Computed values

crystal, space group, system, method, result
4H-SiC, P63mc, "tantalum substituting for carbon, site 2a at 0 0 0.19", r²SCAN with HSE06 band edges, "lattice reorganization energy λ (e⁻ capture, initial q = +2) 0.44 eV; mean energy of the phonons coupled to electron capture by a center of charge +2 57 meV; Huang–Rhys factor S (lower bound, electron capture, q = +2) 7.7"
DyPSe3S, P-1, interstitial sulfur, r²SCAN+rVV10 with HSE06 band edges, "lattice reorganization energy λ (e⁻ capture, initial q = +2) 0.75 eV; PL FWHM (300 K, electron capture, initial charge +2) 0.47 eV"